Computed values

BaZnBO3F (P-6) / DFT-PBE / conventional cell volume (7 atoms): 98.54 Å³
Rb2LiRhBr6 (P-3m1, trigonal) / DFT-r2SCAN / volume of the conventional unit cell: 303.3 Å³ / number of formula units Z: 1
Co4Pd (Immm, orthorhombic) / EAM (force field) / unit cell volume (Z = 2): 120.5 Å³
Zr2Al (I4/mcm) / EAM (force field) (remark: doubtful: it relaxed to a cell whose proportions differ from the given one's by over 8%) / volume of the conventional unit cell: 256.3 Å³ / number of atoms in the cell: 12